DFT results

Within PBEsol, MgCdSeS [Pmm2, #25] (-2.25% biaxial strain in the (001) plane, other dimensions held) is found to have a lowest zone-center optical phonon frequency (negative if imaginary) of 39.24 1/cm. Within r2SCANh, 2-MnP4 [P-1, #2] is found to have a calculated direct band gap of 1.46 eV. Measurements on MnP4 (monoclinic 8-layer (8L), C2/c) find a band gap of 0.28 eV (single crystal, thermal gap, twice the resistivity activation energy, resistivity vs temperature). Within PBEsol, MgHgPb2As3P [P1, #1] (on the lattice of MgHgSn2As3P) is found to have a lowest zone-center optical phonon frequency (negative if imaginary) of 21.53 1/cm. Within PBEsol, La3FeIn [P4mm, #99] is found to have a D(E) averaged from about 0.2 eV below to about 0.2 eV above EF of 0.817 states/eV per atom. Within MACE-MPA-0 (machine-learned potential), Cs2PbSe2O8 [R-3m, #166] is found to have an elastic stiffness c44 of 5.97 GPa, an isotropic Poisson ratio (VRH) of 0.364, a polycrystalline P-wave velocity of 2.294 km/s, a transverse elastic wave velocity in the polycrystal of 1.061 km/s and a θD from elastic constants of 132.3 K. B1 PbSe was studied in GW (G₀W₀@PBE), where its calculated bandgap equals 0.6 eV. Experiment gives PbSe (Fm-3m) a band gap of 0.27 eV (cubic, 300 K). Within TASK, Ti2Pt3 [Cmcm, #63] (+2.4% uniaxial strain along [001], other dimensions held) is found to have a D(E) averaged from about 0.2 eV below to about 0.2 eV above EF of 0.544 states/eV per atom. Within r2SCAN+rVV10, Mn(SeO4)2 [C2/m, #12] is found to have an enthalpy of formation of -0.9 eV/atom. Hf3Ta3FeGa2 [P-62m, #189] was studied in r2SCAN, where its enthalpy of formation equals -0.3 eV/atom. Within PBEsol, PdCu8 [I4/mmm, #139] is found to have an enthalpy of formation of 0.0 eV/atom. Within r2SCAN, LiBiMgO4 [Imma] is found to have an enthalpy of formation of -1.8 eV/atom. Within r2SCAN+rVV10, Y7RuBr12 [R-3, #148] is found to have a magnetic moment per atom of 0.1 Bohr magnetons per atom. Within r2SCAN, Zr4CuZn [P4/mcc] is found to have an absorptive part of the interband relative permittivity at 3 eV of 14 and an absorptive part of the interband relative permittivity at 5 eV of 7.5. Bi2ZnSnO6 [P2_1/c, #14] was studied in r2SCAN, where its effective mass of electrons along the crystallographic b axis equals 0.80 mₑ, its electron effective mass along a direction 7° from [100] equals 0.83 mₑ and its me* at 7° from the ab-plane normal equals 1.1 mₑ. Ti2Ni2In [P4_2/mnm, #136] was studied in r2SCAN, where its L* value equals 81, its CIELAB a* equals 2, its b* equals 3 and its metric chroma C*ab equals 3. K2SnGeCl6 [R3, #146] was studied in r2SCAN+rVV10 shifted to the HSE06 gap, where its photon energy at which the direct absorption coefficient reaches 1 μm⁻¹ equals 3.13 eV, its calculated energy difference ΔE (absorption onset minus band gap) equals 0.02 eV, its photon energy at which the direct absorption coefficient reaches 10 μm⁻¹ equals 3.64 eV, its direct-transition absorption coefficient α(589 nm) equals 0.00 per μm and its ideal solar cell efficiency η (thickness L = 0.5 μm, direct absorption) equals 3.2 %.